Ag2Cd2InGa (space group Pm, No. 6), +3.6% biaxial strain parallel to (001)
functional: r2SCAN
average DOS within approximately ±0.2 eV of the Fermi level: 0.330 states/eV per atom
E(ε) − E(0): 12.46 meV atom⁻¹
average in-plane stress (tensile positive): 2.458 GPa